1. SrGa2S4 (Fddd): rVV10 heat of formation -1.23 eV atom⁻¹
2. tetragonal Sn3AlPt12 (P4/mmm, #123): r2SCAN mean Bader charge on platinum atoms -0.49 e, mean Bader charge on aluminum atoms 2.15 e, mean Bader charge on tin atoms 1.24 e
3. SrGaSn (P63/mmc), electrons: HSE06 + spin-orbit coupling maximum power factor per unit relaxation time (PF/τ) at 300 K 2.1 ×10¹⁰ W/(m K² s), maximum power factor per unit relaxation time (PF/τ) at 600 K 7.7 ×10¹⁰ W/(m K² s), maximum power factor per unit relaxation time (PF/τ) at 900 K 15 ×10¹⁰ W/(m K² s)
4. cubic RuFeHfGe (F-43m, #216): r2SCAN bulk elastic modulus 220 GPa
5. triclinic CsCa(N3)3·H2O (P-1, #2), N vacancy (VN), 2i site at (0.04, 0.82, 0.45), in equilibrium with the host's decomposition products: r2SCAN with HSE06 band edges energy of formation for net charge +1 with the electron chemical potential at the VBM -2.92 eV, energy of formation for net charge 0 with the electron chemical potential at the VBM 0.57 eV, energy of formation for net charge -1 with the electron chemical potential at the VBM 5.10 eV, energy of formation for net charge -2 with the electron chemical potential at the VBM 10.31 eV, energy of formation for net charge -3 with the electron chemical potential at the VBM 16.33 eV
6. orthorhombic SbOF3 (P212121, #19), calculated at 600 K: r2SCAN cubic anharmonic force as a percentage of the harmonic force at classical thermal displacements 23, 4ph percentage of the scattering rate of heat-carrying modes 28, percentage contribution of tunneling to thermal conductivity 40
7. tetragonal MgGeBi2 (I-42d, #122): PBEsol Hill-averaged shear modulus G_H 11.09 GPa, VRH Young's modulus 30.20 GPa, elastic stiffness coefficient c11 48.32 GPa, elastic stiffness coefficient c12 31.83 GPa, elastic stiffness coefficient c13 31.19 GPa, elastic stiffness coefficient c33 42.96 GPa
8. triclinic C5H5NTe3 (P-1, #2): HISS calculated smallest direct gap 1.211 eV